Computed values

α-quartz-type iron phosphate in P3<sub>1</sub>21 by r2SCAN+U => free path beyond which half of the heat is carried at 300 K by the Boltzmann equation in r2SCAN+U 13.0 nm, share of the heat-carrying phonons' scattering that is by four-phonon collisions at 300 K by the Boltzmann equation in r2SCAN+U 45.2 %